Simulation summary

We ran DFT-PBE on cubic indium metal (No. 221) and found that its unit cell volume is 29.16 Å³ and its number of atoms in the cell is 1.
We ran DFT-PBEsol on monoclinic Bi<sub>2</sub>O<sub>4</sub>Sr (No. 12) and found that its unit cell volume (28 atoms) is 508.5 Å³ and its volume per atom is 18.16 Å³.
When linzhiite (iron disilicide) is calculated with DFT-PBEsol, the unit cell volume (3 atoms) is 36.58 Å³.
We ran PBEsol+D3(BJ) on cubic CdZn (No. 221) and found that its unit cell volume is 33.64 Å³ and its number of formula units Z is 1.